First-principles data

- MgZn5Se4Te2 (P31m): AM05 unit cell volume (12 atoms) 299.8 Å³